{"formula": "wolframite-type O4WZn", "xc": "HSEsol", "highest phonon at Γ with LO-TO splitting [cm⁻¹]": 940}
{"formula": "Co2O4Zn", "sg": "Fd-3m", "xc": "hybrid DFT (HSE06)", "highest phonon at Γ with LO-TO splitting [cm⁻¹]": 749}
{"formula": "kalininite (Cr2S4Zn)", "xc": "B3LYP", "highest phonon at Γ with LO-TO splitting [cm⁻¹]": 386}
{"formula": "zircon-type O4PTm", "xc": "RPBE", "highest phonon at Γ with LO-TO splitting [cm⁻¹]": 1124}
{"formula": "V2AlC MAX phase", "sg": "P63/mmc", "xc": "vdW-DF-cx", "remark": "the same as without the splitting, since it is a metal in vdW-DF-cx", "highest phonon at Γ with LO-TO splitting [cm⁻¹]": 715}